Computed values

V2PdAsS4 (space group P312)
functional: r²SCAN
conventional cell volume (24 atoms): 394.5 Å³

wurtzite CdS (space group P63mc)
functional: GGA-PBE
unit cell volume (Z = 2): 104.1 Å³

SrCu4As2 (space group R-3m)
functional: r²SCAN
unit-cell volume (hexagonal axes, Z = 3): 353.4 Å³
volume per atom: 16.83 Å³

monoclinic MgPb₆S₇ (space group C2/m)
functional: r²SCAN
volume of the unit cell: 717.5 Å³
number of atoms in the cell: 28
volume per atom: 25.62 Å³

tetragonal SrNi₂Ge₂ (space group I4/mmm)
functional: PET-OMat-S (machine-learned potential)
unit cell volume (Z = 2): 180.8 Å³

tetragonal Mg₂TiGa (space group P4/mmm)
functional: MACE-MPA-0 (machine-learned potential)
volume of the conventional unit cell (Z = 1): 72.18 Å³

BaLaInS4 (space group P21/m)
functional: r2SCAN+rVV10
volume of the conventional unit cell (Z = 2): 383.9 Å³

tetragonal BiOI (space group P4/nmm)
functional: PET-OMat-S+D3(BJ) (machine-learned potential)
volume of the unit cell (6 atoms): 144.8 Å³
volume per atom: 24.13 Å³

orthorhombic BAlN₂ (space group Pmc2₁)
functional: PET-OMat-S (machine-learned potential)
unit-cell volume (8 atoms): 65.47 Å³

monoclinic ScHfAu₄ (space group C2/m)
functional: r²SCAN
volume of the unit cell (Z = 2): 219.5 Å³
volume per atom: 18.29 Å³

Ag3RuCl6 (space group C2)
functional: r2SCAN+rVV10
cell volume (20 atoms): 450.4 Å³
volume per atom: 22.52 Å³

monoclinic Na₂MgO₂ (space group P2₁/c)
functional: r²SCAN
unit-cell volume: 262.4 Å³
number of atoms in the cell: 20

orthorhombic CaNi₂O₄ (space group Imma)
functional: r2SCAN+U
unit cell volume: 313.6 Å³
number of formula units Z: 4
volume per atom: 11.20 Å³

tetragonal Pd₆PTe₂ (space group I4mm)
functional: PET-MAD-S 1.6 (machine-learned potential)
unit cell volume: 328.4 Å³
number of atoms in the cell: 18

rhombohedral CsRb₂Au₃Bi₂ (space group R3̄m)
functional: DFT-LDA
cell volume (hexagonal axes, 24 atoms): 736.9 Å³

In3Ga2AlAs6 (space group P-4m2)
functional: r²SCAN
cell volume (Z = 1): 306.2 Å³